First-principles data

Formula  Space group  Theory  Result
cubic K2FePuO6  Fm-3m  r2SCAN+U  unit cell volume (Z = 4) 524.4 Å³
monoclinic Li4CuNpO6  C2  r²SCAN  unit-cell volume (Z = 2) 232.8 Å³; volume per atom 9.700 Å³
cubic Cs2AgAlF6  Fm-3m  GGA-PBEsol  unit cell volume 646.0 Å³; number of formula units Z 4
InAlN2  R3m  LDA  unit cell volume (hexagonal axes) 151.8 Å³; number of formula units Z 3
tetragonal Fe2Ti3N3  I4/mmm  r²SCAN  unit cell volume 163.5 Å³; number of formula units Z 2
cubic Li2MgPb  Fm-3m  MS2  volume of the unit cell (Z = 4) 309.6 Å³; volume per atom 19.35 Å³
orthorhombic BaAgNiAl5  Imm2  GGA-PBEsol  volume of the unit cell (Z = 2) 305.1 Å³
ZrTiI8  P2  LDA  unit-cell volume 358.4 Å³; number of formula units Z 1
tetragonal Tb2O2Se  I4/mmm  GGA-PBEsol  unit-cell volume 171.9 Å³; number of formula units Z 2
orthorhombic Co2LiCuO8  Immm  MACE-MPA-0 (machine-learned potential)  unit cell volume (24 atoms) 234.4 Å³
rhombohedral ordered SnTe0.25S0.75  R3  r2SCAN+rVV10  volume of the unit cell (hexagonal axes, 24 atoms) 688.1 Å³
tetragonal K2CdPbO4  I-42m  GGA-PBEsol  unit cell volume 310.4 Å³; number of formula units Z 2